First-principles data

r2SCAN + SOC gives Y2Fe3Co (R-3m, rhombohedral) a spin magnetisation of 0.81 T.

r2SCAN + SOC gives MgSnAsP (I2_12_12_1, orthorhombic) a undoped Seebeck coefficient (a, 900 K) of -438 μV/K, a undoped Seebeck coefficient (b, 900 K) of -450 μV/K and a undoped Seebeck coefficient (c, 900 K) of -400 μV/K.

r2SCAN+rVV10 predicts that Cs2PdRh2S4 (Fmmm, orthorhombic) has an energy above hull of 28 meV/atom, a cohesive energy of 4.17 eV/atom and a density of 5.13 g/cm³.

r2SCAN gives Ca4Bi6O13 (Amm2, orthorhombic) (remark: signs depend on the cell's orientation) a second-harmonic coefficient (d32) of 4.17 pm/V, a second-harmonic coefficient (d33) of 1.70 pm/V and a second-harmonic coefficient (d31) of -0.86 pm/V.

PET-MAD-S 1.6+D3(BJ) (machine-learned potential) gives In3Al2Sb2As3 (Imm2, orthorhombic) an elastic Debye temperature of 252.4 K.

r2SCAN predicts that YFeIrGe2 (I-4m2) has a mean Bader basin volume (Y) of 15.3 Å³, a mean Bader basin volume (Fe) of 12.7 Å³, a mean Bader basin volume (Ir) of 22.1 Å³ and a mean Bader basin volume (Ge) of 17.8 Å³.

r2SCAN gives Mg3Rh2ZnIn3 (P-62m) a shear modulus of 34.1 GPa, a Young's modulus of 90.1 GPa, a Poisson ratio of 0.32, a density of 6.94 g/cm³, a hydrostatic bulk modulus of 81.6 GPa and a universal anisotropy index of 0.24.

r2SCAN gives Nd2Zn15Ge2 (R-3m, rhombohedral) a density of 7.57 g/cm³, an energy above competing phases of 74 meV/atom and a states at Fermi level of 0.23 per eV per atom.

r2SCAN predicts that NiRhCu3 (Imm2, orthorhombic) has a density of states within about 0.2 eV of the Fermi level of 0.943 states/eV per atom.

r2SCAN+U predicts that NaNi(SO4)F (C2/c, monoclinic) has an elastic constant (C11) of 116 GPa, an elastic constant (C12) of 42.3 GPa, an elastic constant (C13) of 40.2 GPa, an elastic constant (C22) of 189 GPa, an elastic constant (C23) of 54.1 GPa and an elastic constant (C33) of 118 GPa.

r2SCAN predicts that Hf3TcRu2 (P4/mmm, tetragonal) has an interband ε2 (3 eV) of 19 and an interband ε2 (5 eV) of 14.

r2SCAN predicts that Th5InAs4 (Cmcm, orthorhombic) has a net magnetic moment of 0.00 μB/atom.